Simulation summary

crystal & space group & case & theory & remark & result \\
\hline
thortveitite-type Ca2As2O7 & - & electron carriers & HSE06+SOC & - & Seebeck coefficient at 600 K (doping 1e+18 per cm³) -498 μV/K; Seebeck coefficient at 600 K (doping 1e+19 per cm³) -302 μV/K; Seebeck coefficient at 600 K (doping 1e+20 per cm³) -128 μV/K \\
SnAg2BaSeS3 & No. 1 & electron carriers & HSE06+SOC & - & Seebeck coefficient at 600 K (doping 1e+18 per cm³) -431 μV/K; Seebeck coefficient at 600 K (doping 1e+19 per cm³) -239 μV/K; Seebeck coefficient at 600 K (doping 1e+20 per cm³) -86 μV/K \\
SrLaAgSe2S & Cmcm & electrons & r²SCAN+SOC & - & Seebeck coefficient at 600 K (doping 1e+18 per cm³) -568 μV/K; Seebeck coefficient at 600 K (doping 1e+19 per cm³) -371 μV/K; Seebeck coefficient at 600 K (doping 1e+20 per cm³) -185 μV/K; Seebeck coefficient at 600 K (doping 1e+21 per cm³) -57 μV/K \\
thallium mercury palladium chloride Tl2Hg2PdCl8 & No. 12 & electron carriers & r²SCAN+SOC & - & Seebeck coefficient at 600 K (doping 1e+18 per cm³) -730 μV/K; Seebeck coefficient at 600 K (doping 1e+19 per cm³) -532 μV/K; Seebeck coefficient at 600 K (doping 1e+20 per cm³) -332 μV/K; Seebeck coefficient at 600 K (doping 1e+21 per cm³) -122 μV/K \\
Ag2GeSeS2 & Cmc21 & electrons & r²SCAN+SOC & The undoped crystal's own electrons and holes change the coefficient by 10 μV/K or more up to 10¹⁸ per cm³ at 900 K, and the second set's often at heavier doping and lower temperature too. Those values hang on the gap, and on giving electrons and holes the same relaxation time. r2SCAN usually makes a gap too narrow. HSE06 gives these bands a gap of 1.45 eV & Seebeck coefficient at 600 K (doping 1e+18 per cm³) -350 μV/K; Seebeck coefficient at 600 K (doping 1e+19 per cm³) -169 μV/K; Seebeck coefficient at 600 K (doping 1e+20 per cm³) -56 μV/K \\
Sr(IO3)2·H2O & No. 15 & electron carriers & r²SCAN+SOC & - & Seebeck coefficient at 600 K (doping 1e+18 per cm³) -684 μV/K; Seebeck coefficient at 600 K (doping 1e+19 per cm³) -486 μV/K; Seebeck coefficient at 600 K (doping 1e+20 per cm³) -291 μV/K; Seebeck coefficient at 600 K (doping 1e+21 per cm³) -112 μV/K \\
yttrium palladium bromide Y6PdBr10 & No. 2 & electron carriers & r²SCAN+SOC & The undoped crystal's own electrons and holes change the coefficient by 10 μV/K or more up to 10¹⁹ per cm³ at 600 K and up to 10²⁰ at 900 K, and the second set's often at heavier doping and lower temperature too. Those values hang on the gap, and on giving electrons and holes the same relaxation time. r2SCAN usually makes a gap too narrow. HSE06 gives these bands a gap of 0.72 eV & Seebeck coefficient at 600 K (doping 1e+18 per cm³) -322 μV/K; Seebeck coefficient at 600 K (doping 1e+19 per cm³) -419 μV/K; Seebeck coefficient at 600 K (doping 1e+20 per cm³) -248 μV/K; Seebeck coefficient at 600 K (doping 1e+21 per cm³) -83 μV/K \\
orthorhombic Ag2Se & - & electron carriers & r²SCAN+SOC & The undoped crystal's own electrons and holes change the coefficient by 10 μV/K or more up to 10¹⁹ per cm³ at 300 K, up to 10¹⁹ at 600 K and up to 10²⁰ at 900 K, and the second set's often at heavier doping and lower temperature too. Those values hang on the overlap, and on giving electrons and holes the same relaxation time. r2SCAN can close a real gap. HSE06 gives these bands no gap & Seebeck coefficient at 600 K (doping 1e+18 per cm³) -36 μV/K; Seebeck coefficient at 600 K (doping 1e+19 per cm³) -45 μV/K; Seebeck coefficient at 600 K (doping 1e+20 per cm³) -51 μV/K \\
Al4SiO8 & No. 12 & hole-type charge carriers & r²SCAN+SOC & The holes are so heavy that they may hop rather than move in bands, which the calculation assumes & Seebeck coefficient at 600 K (doping 1e+18 per cm³) 773 μV/K; Seebeck coefficient at 600 K (doping 1e+19 per cm³) 574 μV/K; Seebeck coefficient at 600 K (doping 1e+20 per cm³) 376 μV/K; Seebeck coefficient at 600 K (doping 1e+21 per cm³) 180 μV/K \\
HfSnP2O8 & No. 12 & electron carriers & r²SCAN+SOC & - & Seebeck coefficient at 600 K (doping 1e+18 per cm³) -781 μV/K; Seebeck coefficient at 600 K (doping 1e+19 per cm³) -582 μV/K; Seebeck coefficient at 600 K (doping 1e+20 per cm³) -384 μV/K; Seebeck coefficient at 600 K (doping 1e+21 per cm³) -182 μV/K \\
Zn2P2S6 & No. 12 & hole-type charge carriers & HSE06+SOC & - & Seebeck coefficient at 600 K (doping 1e+18 per cm³) 655 μV/K; Seebeck coefficient at 600 K (doping 1e+19 per cm³) 458 μV/K; Seebeck coefficient at 600 K (doping 1e+20 per cm³) 264 μV/K; Seebeck coefficient at 600 K (doping 1e+21 per cm³) 94 μV/K \\
La3TiAs5 & P63/mcm & electrons & r²SCAN+SOC & The undoped crystal's own electrons and holes change the coefficient by 10 μV/K or more up to 10²¹ per cm³ at 300 K, up to 10²¹ at 600 K and up to 10²¹ at 900 K, and the second set's often at heavier doping and lower temperature too. Those values, of which some even have their sign reversed, hang on the overlap, and on giving electrons and holes the same relaxation time. r2SCAN can close a real gap. HSE06 gives these bands no gap & Seebeck coefficient at 600 K (doping 1e+18 per cm³) 22 μV/K; Seebeck coefficient at 600 K (doping 1e+19 per cm³) 22 μV/K; Seebeck coefficient at 600 K (doping 1e+20 per cm³) 22 μV/K; Seebeck coefficient at 600 K (doping 1e+21 per cm³) 21 μV/K \\